{"formula": "high-temperature clinoenstatite (MgSiO3)", "sg": "C2/c", "xc": "AMSET without the carriers' screening of phonons (r2SCAN's bands fitted to HSE06's, with spin-orbit coupling)", "mobility of electrons at 600 K by AMSET [cm²/(V s)]": 18, "peak power factor with electrons at 600 K by AMSET [μW/(cm K²)]": 1.5, "Seebeck coefficient with 10¹⁹ electrons per cm³ at 600 K by AMSET [μV/K]": -241, "peak figure of merit with electrons at 600 K for an assumed lattice": 0.08, "mobility of electrons at 600 K by AMSET along the second-best axis [cm²/(V s)]": 18, "rate at which polar phonons scatter electrons in the pure crystal at 600 K [per ps]": 209.1}